r2SCAN with hybrid band edges predicts that amorphous Sm0.7Si0.3O1.65 on 4H-SiC (remark: a learned potential made the glass; 4f levels left out) has a valence band discontinuity (barrier for holes) of 2.317 eV.

r2SCAN with HSE06 band edges predicts that crystalline Ru on HfO2, with 2 O/nm² at the interface (remark: a learned potential made the glass; doubtful) has a p-SBH of 3.257 eV.